formula & symmetry & case & functional & remark & result \\
\hline
SnTa2O6 & C2/c & Sb_Sn, in the growth that favours it most & r2SCAN with HSE06 band edges & further charges may be stable & defect formation energy of the +1 charge state for E_F at the valence band edge -1.48 eV \\
CaFe2P2 & I4/mmm & (103) surface plane, outermost layer Fe, subsurface P & r2SCAN meta-GGA & - & workfunction 3.68 eV \\
glassy Hf–Al–Si–Zr–O (21.5 at.% Hf, 7.6 at.% Al, 2.8 at.% Si, 2.8 at.% Zr and 65.4 at.% O) & - & - & r2SCAN+rVV10 & a learned potential made the glass & density 7.43 g/cc \\
Y2Rh2PbSi & Imma & - & r2SCAN meta-GGA & - & density 8.114 g/cc; average nearest-neighbor distance 2.696 Å; lattice constant a 6.021 Å; lattice constant b 6.046 Å; unit-cell parameter c 13.92 Å; mean bond length at the Si site for 4-fold coordination 2.468 Å \\
LiZrRhPb & F-43m & - & GGA-PBEsol & - & Voigt–Reuss–Hill shear modulus 58.93 GPa; VRH Young's modulus 153.1 GPa; elastic stiffness constant C11 178.8 GPa; elastic stiffness constant C12 101.3 GPa; elastic stiffness constant C44 78.13 GPa \\
Cs4Sr2Cl4IBr3 & Amm2 & - & GGA-PBEsol & - & atomic volume 40.8 Å³ per atom \\
Nb3W & Fm-3m & (110) surface plane & the study of adsorption in HSE06+D4 (starting from r2SCAN's structures) & - & O adsorption energy (HSE06+D4) -2.41 eV \\
Ag6SnBi & Pmm2 & - & r2SCAN meta-GGA & - & ω_p 4.88 eV; square root of the mean-square Fermi velocity 8.63 ×10⁵ m/s; resistivity–mean free path product (ρλ) 18.6 ×10⁻¹⁶ Ω m²; lowest Drude plasma frequency 4.54 eV; ħω_p (max) 5.46 eV; product of resistivity and electron mean free path along the most favourable axis 16.1 ×10⁻¹⁶ Ω m² \\
BeSO4 & I-4 & - & r2SCAN meta-GGA & - & hole effective mass in the ab plane 9.6 m_0; effective mass of holes in the c direction 8.8 m_0 \\
Ba3ZrF10 & Cmcm & - & r2SCAN meta-GGA & - & number of electrons in occupied 5p states per Ba atom 5.9; VBM-referenced center of mass of the occupied Ba 5p partial DOS -8.31 eV; number of electrons in occupied 4d states per Zr atom 1.5; VBM-referenced center of mass of the occupied Zr 4d partial DOS -2.63 eV; number of electrons in occupied 2p states per F atom 5.7; VBM-referenced center of mass of the occupied F 2p partial DOS -1.21 eV \\
NbVP & P-62m & - & r2SCAN meta-GGA & - & reflectance at 450 nm 59 %; reflectance at 550 nm 64 %; reflectance at 633 nm 62 %; reflectance at 650 nm 63 % \\
ordered Ta0.5Nb0.5Sn2 & I422 & - & HSE06 hybrid DFT & - & D(E) averaged from about 0.2 eV below to about 0.2 eV above E_F 0.490 states/eV per atom \\
Nb2CP MAX phase & - & - & r2SCAN meta-GGA & - & plasma energy ħω_p 5.1 eV; root mean square electron velocity on the Fermi surface 0.64 ×10⁶ m/s; Fermi-level density of states g(E_F) summed over spin 0.33 per eV per atom; electron-phonon coupling parameter λ_ep 0.46; λ_tr 0.48; median phonon energy weighted by α_tr²F(ω)/ω 26 meV \\
K6Na3AlSb4 & P63/mmc & (0001) surface plane, outermost layer a half layer of Sb, subsurface 3 K & r2SCAN+rVV10 & - & workfunction 2.39 eV \\
Na2CuH3 & Cmce & Ca_Na, site 8f at 0 0.15 0.57, in equilibrium with the phases into which the crystal would decompose & r2SCAN with HSE06 band edges & - & defect formation energy of the +1 charge state for E_F at the valence band edge -1.17 eV; defect formation energy of the -1 charge state for E_F at the valence band edge 4.60 eV \\
KHgF4 & I4/mcm & - & r2SCAN shifted to the HSE06 gap & - & calculated absorption onset relative to the band gap 0.02 eV; threshold energy for direct absorption of 10 per micrometer 2.41 eV; absorption coefficient at 589 nm from direct transitions 0.00 per μm; photovoltaic efficiency limit of a 0.5 μm film from direct optical transitions 2.7 % \\